[PBEsol] intermetallic RuRh2NiAl4 (Amm2): unit cell volume (Z = 2) = 204.9 Å³, volume per atom = 12.81 Å³
[r2SCAN] calcium fluoride hydride (CaHF) (P4/nmm): unit cell volume = 80.57 Å³, number of formula units Z = 2
[PBEsol] BaSrO2 (barium strontium oxide) (P4/mmm): unit cell volume = 75.53 Å³, number of formula units Z = 1, volume per atom = 18.88 Å³
[r2SCAN] ZrNbCSn (P-3m1): unit cell volume = 135.8 Å³, number of atoms in the cell = 8
[r2SCAN] K2AgAuTe2 (potassium silver gold telluride) (P-6m2): unit cell volume = 189.6 Å³, number of formula units Z = 1
[HISS] CuCd2InSe4 (copper cadmium indium selenide) (Cm): unit cell volume (16 atoms) = 424.5 Å³
[r²SCAN+rVV10] BaLaMnTe4 (barium lanthanum manganese telluride) (P2_1/m): cell volume (14 atoms) = 475.0 Å³
[r2SCAN] HfZrZnN (hafnium zirconium zinc nitride) (C2/m): conventional cell volume = 250.0 Å³, number of formula units Z = 4, volume per atom = 15.63 Å³
[PBEsol] Ba2SnTe3 (barium tin telluride) (C2/c): cell volume (Z = 4) = 935.7 Å³
[r2SCAN] Ta7WSi16 (tantalum tungsten silicide) (P222): cell volume (24 atoms) = 347.0 Å³
[optB88-vdW] SrIn2As2 (P63/mmc): volume of the conventional unit cell (Z = 2) = 289.8 Å³
[PBEsol] Ti3C2Se (P-3m1): unit-cell volume (6 atoms) = 72.60 Å³, volume per atom = 12.10 Å³
[HSE06] half-Heusler TiPdSn (F-43m): unit-cell volume (Z = 4) = 232.3 Å³
[r2SCAN] SrRhNiBiSb (P4/nmm): unit-cell volume = 222.2 Å³, number of atoms in the cell = 10
[r2SCAN] PbSnTe2 (lead tin telluride) (R3m): unit cell volume (hexagonal axes, 12 atoms) = 423.8 Å³
[r2SCAN] Sr3Ga2O6 (strontium gallium oxide) (R-3): conventional cell volume (hexagonal axes) = 1604 Å³, number of formula units Z = 9, volume per atom = 16.20 Å³